DFT results

r²SCAN predicts that NdTaO4 (space group C2/c) (at 600 K) has a phonon thermal conductivity along the a axis of 2.6 W m-1 K-1, a κ_lat (b axis) of 2.0 W m-1 K-1 and a lattice thermal conductivity κ_l in the c direction of 2.8 W m-1 K-1.
r²SCAN predicts that rhombohedral Al6C3N2 (space group #166) (at T = 600 K) has a phonon thermal conductivity along the a axis of 19 W m-1 K-1, a κ_lat (b axis) of 19 W m-1 K-1 and a lattice thermal conductivity κ_l in the c direction of 12 W m-1 K-1.
r²SCAN predicts that Mg2BN2Cl (space group Pbca) (at 300 K) has a phonon thermal conductivity along the a axis of 2.3 W m-1 K-1, a κ_lat (b axis) of 2.8 W m-1 K-1 and a lattice thermal conductivity κ_l in the c direction of 2.7 W m-1 K-1.
r²SCAN gives Ti2Pd2InSb (space group I-42d) (at 300 K) a phonon thermal conductivity along the a axis of 12 W m-1 K-1, a κ_lat (b axis) of 12 W m-1 K-1 and a lattice thermal conductivity κ_l in the c direction of 12 W m-1 K-1.
r²SCAN+U predicts that orthorhombic chromium(III) vanadate (at T = 300 K) has a lattice thermal conductivity κ_L of 28 W m-1 K-1, a κ_L (isotopically pure) of 28 W m-1 K-1, a κ_L at 100 nm grain size of 15 W m-1 K-1, a thermal diffusivity α (lattice only) of 11 mm²/s, an isochoric heat capacity per unit volume of 2.54 MJ/(m³ K) and a heat-capacity-weighted relative anharmonic linewidth (% of phonon frequency) of 0.64.
r²SCAN predicts that johachidolite (CaAlB3O7) (at T = 300 K) has a lattice thermal conductivity κ_L of 10 W m-1 K-1, a κ_L (isotopically pure) of 10 W m-1 K-1, a κ_L at 100 nm grain size of 7.1 W m-1 K-1, a thermal diffusivity α (lattice only) of 3.7 mm²/s, an isochoric heat capacity per unit volume of 2.68 MJ/(m³ K) and a heat-capacity-weighted relative anharmonic linewidth (% of phonon frequency) of 1.4.
r²SCAN gives triclinic CaBiO(PO4) (space group #2) (at T = 300 K) a phonon thermal conductivity along the a axis of 2.8 W m-1 K-1, a κ_lat (b axis) of 2.4 W m-1 K-1 and a lattice thermal conductivity κ_l in the c direction of 2.8 W m-1 K-1.
r²SCAN predicts that Rb2Li2GeO4 (space group P-1) (at 300 K) has a lattice thermal conductivity κ_L of 1.2 W m-1 K-1, a κ_L (isotopically pure) of 1.3 W m-1 K-1, a κ_L at 100 nm grain size of 1.1 W m-1 K-1, a thermal diffusivity α (lattice only) of 0.58 mm²/s, an isochoric heat capacity per unit volume of 2.17 MJ/(m³ K) and a heat-capacity-weighted relative anharmonic linewidth (% of phonon frequency) of 4.2.